When GaAlO3 (#146) is calculated with MACE-MPA-0 (machine-learned potential), the volume of the conventional unit cell (hexagonal axes) is 560.0 Å³ and the number of formula units Z is 12.
We ran rVV10 on Ti3TaSe6Te2 (P2/m) and found that its volume of the conventional unit cell (12 atoms) is 288.0 Å³ and its volume per atom is 24.00 Å³.
We ran r²SCAN on dicalcium ferrite (#46) and found that its volume of the conventional unit cell (36 atoms) is 443.9 Å³.
When Ta2Cu (#69) is calculated with MACE-MPA-0 (machine-learned potential), the volume of the conventional unit cell is 196.4 Å³, the number of atoms in the cell is 12 and the volume per atom is 16.37 Å³.